Computed values

r2SCAN gives orthorhombic Ce3B2N4 [Immm, #71] a unit cell volume (18 atoms) of 234.5 Å³.

r2SCAN gives La2RuLi3 [R-3m] a unit cell volume (hexagonal axes) of 386.2 Å³ and a number of atoms in the cell of 18.

r2SCAN predicts that chalcopyrite ZnSiAs2 [I-42d] has a conventional cell volume of 343.0 Å³ and a number of atoms in the cell of 16.

MACE-MPA-0 (machine-learned potential) predicts that rhombohedral LaN3O6 [R3m, #160] (remark: doubtful: it relaxed to a cell whose proportions differ from the given one's by over 8%) has a conventional cell volume (hexagonal axes) of 422.3 Å³, a number of formula units Z of 3 and a volume per atom of 14.08 Å³.